DFT results

Bi₂ZnTiO₆ [Cm, no. 8], hole transport
functional: HSE06 with spin–orbit coupling
Seebeck coefficient α for a doping density of 1e+18/cm³ at 900 K: 651 uV/K
Seebeck coefficient α for a doping density of 1e+19/cm³ at 900 K: 453 uV/K
Seebeck coefficient α for a doping density of 1e+20/cm³ at 900 K: 255 uV/K
Seebeck coefficient α for a doping density of 1e+21/cm³ at 900 K: 80 uV/K

YSi3N5 [P212121], electrons
functional: r2SCAN with spin–orbit coupling
Seebeck coefficient α for a doping density of 1e+18/cm³ at 900 K: -817 uV/K
Seebeck coefficient α for a doping density of 1e+19/cm³ at 900 K: -619 uV/K
Seebeck coefficient α for a doping density of 1e+20/cm³ at 900 K: -420 uV/K
Seebeck coefficient α for a doping density of 1e+21/cm³ at 900 K: -222 uV/K

CaZrTeO₆ [P3̄1c, no. 163], n-type carriers
functional: r2SCAN with spin–orbit coupling
Seebeck coefficient α for a doping density of 1e+18/cm³ at 900 K: -695 uV/K
Seebeck coefficient α for a doping density of 1e+19/cm³ at 900 K: -497 uV/K
Seebeck coefficient α for a doping density of 1e+20/cm³ at 900 K: -300 uV/K
Seebeck coefficient α for a doping density of 1e+21/cm³ at 900 K: -109 uV/K

Ca₅Ga₂As₆ [Pbam, no. 55], hole transport
functional: r2SCAN with spin–orbit coupling
remark: The undoped crystal's own electrons and holes change the coefficient by 10 μV/K or more up to 10¹⁹ per cm³ at 600 K and up to 10²⁰ at 900 K, and the second set's often at heavier doping and lower temperature too. Those values, of which some even have their sign reversed, hang on the gap, and on giving electrons and holes the same relaxation time. r2SCAN usually makes a gap too narrow. HSE06 gives these bands a gap of 0.69 eV
Seebeck coefficient α for a doping density of 1e+18/cm³ at 900 K: -35 uV/K
Seebeck coefficient α for a doping density of 1e+19/cm³ at 900 K: 70 uV/K
Seebeck coefficient α for a doping density of 1e+20/cm³ at 900 K: 224 uV/K
Seebeck coefficient α for a doping density of 1e+21/cm³ at 900 K: 48 uV/K

La₆MgGe₂S₁₄ [P3, no. 143], n-type carriers
functional: r2SCAN with spin–orbit coupling
Seebeck coefficient α for a doping density of 1e+18/cm³ at 900 K: -709 uV/K
Seebeck coefficient α for a doping density of 1e+19/cm³ at 900 K: -510 uV/K
Seebeck coefficient α for a doping density of 1e+20/cm³ at 900 K: -314 uV/K
Seebeck coefficient α for a doping density of 1e+21/cm³ at 900 K: -126 uV/K

2H-WSe₂, hole transport
functional: HSE06 with spin–orbit coupling
Seebeck coefficient α for a doping density of 1e+18/cm³ at 900 K: 660 uV/K
Seebeck coefficient α for a doping density of 1e+19/cm³ at 900 K: 464 uV/K
Seebeck coefficient α for a doping density of 1e+20/cm³ at 900 K: 268 uV/K
Seebeck coefficient α for a doping density of 1e+21/cm³ at 900 K: 92 uV/K

KMgBO₃ [P2₁3, no. 198], hole transport
functional: HSE06 with spin–orbit coupling
remark: The holes are so heavy that they may hop rather than move in bands, which the calculation assumes
Seebeck coefficient α for a doping density of 1e+18/cm³ at 900 K: 836 uV/K
Seebeck coefficient α for a doping density of 1e+19/cm³ at 900 K: 638 uV/K
Seebeck coefficient α for a doping density of 1e+20/cm³ at 900 K: 439 uV/K
Seebeck coefficient α for a doping density of 1e+21/cm³ at 900 K: 238 uV/K

Ag2HgSnTe2S2 [C2], electrons
functional: HSE06 with spin–orbit coupling
Seebeck coefficient α for a doping density of 1e+18/cm³ at 900 K: -305 uV/K
Seebeck coefficient α for a doping density of 1e+19/cm³ at 900 K: -186 uV/K
Seebeck coefficient α for a doping density of 1e+20/cm³ at 900 K: -103 uV/K

YAuO₂ [R3̄m, no. 166], hole transport
functional: HSE06 with spin–orbit coupling
Seebeck coefficient α for a doping density of 1e+18/cm³ at 900 K: 838 uV/K
Seebeck coefficient α for a doping density of 1e+19/cm³ at 900 K: 640 uV/K
Seebeck coefficient α for a doping density of 1e+20/cm³ at 900 K: 441 uV/K
Seebeck coefficient α for a doping density of 1e+21/cm³ at 900 K: 242 uV/K

monetite (CaHPO₄) [P1, no. 1], hole transport
functional: HSE06 with spin–orbit coupling
remark: The holes are so heavy that they may hop rather than move in bands, which the calculation assumes
Seebeck coefficient α for a doping density of 1e+18/cm³ at 900 K: 815 uV/K
Seebeck coefficient α for a doping density of 1e+19/cm³ at 900 K: 617 uV/K
Seebeck coefficient α for a doping density of 1e+20/cm³ at 900 K: 418 uV/K
Seebeck coefficient α for a doping density of 1e+21/cm³ at 900 K: 220 uV/K

LaAs₂P₃ [P2₁/m, no. 11], hole transport
functional: r2SCAN with spin–orbit coupling
remark: The undoped crystal's own electrons and holes change the coefficient by 10 μV/K or more up to 10²⁰ per cm³ at 300 K, up to 10²⁰ at 600 K and up to 10²⁰ at 900 K, and the second set's often at heavier doping and lower temperature too. Those values, of which some even have their sign reversed, hang on the overlap, and on giving electrons and holes the same relaxation time. r2SCAN can close a real gap. HSE06 gives these bands a gap of 0.09 eV
Seebeck coefficient α for a doping density of 1e+20/cm³ at 900 K: 35 uV/K
Seebeck coefficient α for a doping density of 1e+21/cm³ at 900 K: 74 uV/K

Ga₂TaSbO₈ [Cmmm, no. 65], hole transport
functional: r2SCAN with spin–orbit coupling
Seebeck coefficient α for a doping density of 1e+18/cm³ at 900 K: 714 uV/K
Seebeck coefficient α for a doping density of 1e+19/cm³ at 900 K: 516 uV/K
Seebeck coefficient α for a doping density of 1e+20/cm³ at 900 K: 321 uV/K
Seebeck coefficient α for a doping density of 1e+21/cm³ at 900 K: 150 uV/K

InF₃ [R3̄c, no. 167], hole transport
functional: HSE06 with spin–orbit coupling
Seebeck coefficient α for a doping density of 1e+18/cm³ at 900 K: 865 uV/K
Seebeck coefficient α for a doping density of 1e+19/cm³ at 900 K: 666 uV/K
Seebeck coefficient α for a doping density of 1e+20/cm³ at 900 K: 468 uV/K
Seebeck coefficient α for a doping density of 1e+21/cm³ at 900 K: 271 uV/K

ordered Ba₀.₅Ca₁.₅Si₅O₃N₆ [P1, no. 1], n-type carriers
functional: HSE06 with spin–orbit coupling
Seebeck coefficient α for a doping density of 1e+18/cm³ at 900 K: -602 uV/K
Seebeck coefficient α for a doping density of 1e+19/cm³ at 900 K: -404 uV/K
Seebeck coefficient α for a doping density of 1e+20/cm³ at 900 K: -209 uV/K
Seebeck coefficient α for a doping density of 1e+21/cm³ at 900 K: -47 uV/K

Zn(HSeO₃)₂·2H₂O [P2₁/c, no. 14], n-type carriers
functional: HSE06 with spin–orbit coupling
Seebeck coefficient α for a doping density of 1e+18/cm³ at 900 K: -749 uV/K
Seebeck coefficient α for a doping density of 1e+19/cm³ at 900 K: -550 uV/K
Seebeck coefficient α for a doping density of 1e+20/cm³ at 900 K: -353 uV/K
Seebeck coefficient α for a doping density of 1e+21/cm³ at 900 K: -158 uV/K

ZnInAsSe [R3m, no. 160], hole transport
functional: r2SCAN with spin–orbit coupling
remark: The undoped crystal's own electrons and holes change the coefficient by 10 μV/K or more up to 10¹⁹ per cm³ at 900 K, and the second set's often at heavier doping and lower temperature too. Those values hang on the gap, and on giving electrons and holes the same relaxation time. r2SCAN usually makes a gap too narrow. HSE06 gives these bands a gap of 0.90 eV
Seebeck coefficient α for a doping density of 1e+18/cm³ at 900 K: 137 uV/K
Seebeck coefficient α for a doping density of 1e+19/cm³ at 900 K: 392 uV/K
Seebeck coefficient α for a doping density of 1e+20/cm³ at 900 K: 227 uV/K
Seebeck coefficient α for a doping density of 1e+21/cm³ at 900 K: 96 uV/K

defect chalcopyrite CdGa2Te4 [I-4], holes
functional: HSE06 with spin–orbit coupling
Seebeck coefficient α for a doping density of 1e+18/cm³ at 900 K: 632 uV/K
Seebeck coefficient α for a doping density of 1e+19/cm³ at 900 K: 435 uV/K
Seebeck coefficient α for a doping density of 1e+20/cm³ at 900 K: 250 uV/K
Seebeck coefficient α for a doping density of 1e+21/cm³ at 900 K: 101 uV/K

In₂AlF₉ [P321, no. 150], hole transport
functional: HSE06 with spin–orbit coupling
Seebeck coefficient α for a doping density of 1e+18/cm³ at 900 K: 888 uV/K
Seebeck coefficient α for a doping density of 1e+19/cm³ at 900 K: 690 uV/K
Seebeck coefficient α for a doping density of 1e+20/cm³ at 900 K: 491 uV/K
Seebeck coefficient α for a doping density of 1e+21/cm³ at 900 K: 293 uV/K

CaHfO₃ [R3̄, no. 148], n-type carriers
functional: r2SCAN with spin–orbit coupling
Seebeck coefficient α for a doping density of 1e+18/cm³ at 900 K: -826 uV/K
Seebeck coefficient α for a doping density of 1e+19/cm³ at 900 K: -628 uV/K
Seebeck coefficient α for a doping density of 1e+20/cm³ at 900 K: -432 uV/K
Seebeck coefficient α for a doping density of 1e+21/cm³ at 900 K: -248 uV/K

Cs₂ZrCl₆ [Fm3̄m, no. 225], n-type carriers
functional: r2SCAN with spin–orbit coupling
Seebeck coefficient α for a doping density of 1e+18/cm³ at 900 K: -819 uV/K
Seebeck coefficient α for a doping density of 1e+19/cm³ at 900 K: -620 uV/K
Seebeck coefficient α for a doping density of 1e+20/cm³ at 900 K: -422 uV/K
Seebeck coefficient α for a doping density of 1e+21/cm³ at 900 K: -222 uV/K

ordered Hf₀.₅Zr₀.₅O₂ [P2₁, no. 4], n-type carriers
functional: HSE06 with spin–orbit coupling
Seebeck coefficient α for a doping density of 1e+18/cm³ at 900 K: -845 uV/K
Seebeck coefficient α for a doping density of 1e+19/cm³ at 900 K: -647 uV/K
Seebeck coefficient α for a doping density of 1e+20/cm³ at 900 K: -448 uV/K
Seebeck coefficient α for a doping density of 1e+21/cm³ at 900 K: -252 uV/K

SrB6 [Pm-3m], holes
functional: HSE06 with spin–orbit coupling
Seebeck coefficient α for a doping density of 1e+18/cm³ at 900 K: 12 uV/K
Seebeck coefficient α for a doping density of 1e+19/cm³ at 900 K: 224 uV/K
Seebeck coefficient α for a doping density of 1e+20/cm³ at 900 K: 251 uV/K
Seebeck coefficient α for a doping density of 1e+21/cm³ at 900 K: 103 uV/K

Cu₂MgSnTe₄ [I4̄2m, no. 121], hole transport
functional: HSE06 with spin–orbit coupling
Seebeck coefficient α for a doping density of 1e+18/cm³ at 900 K: 296 uV/K
Seebeck coefficient α for a doping density of 1e+19/cm³ at 900 K: 403 uV/K
Seebeck coefficient α for a doping density of 1e+20/cm³ at 900 K: 223 uV/K
Seebeck coefficient α for a doping density of 1e+21/cm³ at 900 K: 87 uV/K

La₂GeI₂ [P3̄m1, no. 164], n-type carriers
functional: HSE06 with spin–orbit coupling
Seebeck coefficient α for a doping density of 1e+18/cm³ at 900 K: -256 uV/K
Seebeck coefficient α for a doping density of 1e+19/cm³ at 900 K: -340 uV/K
Seebeck coefficient α for a doping density of 1e+20/cm³ at 900 K: -258 uV/K
Seebeck coefficient α for a doping density of 1e+21/cm³ at 900 K: -89 uV/K